DFT results

crystal & space group & system & functional & phonon-limited electrical resistivity at room temperature [uOhm cm] & electron mean free path λ at room temperature (r2SCAN, with any SOC correction) [nm] \\
\hline
sodium magnesium arsenide (Na₃MgAs) & P4/nmm & spin-orbit: if heavy & phonons alone in r2SCAN, at 300 K & 13.31 & 26.6 \\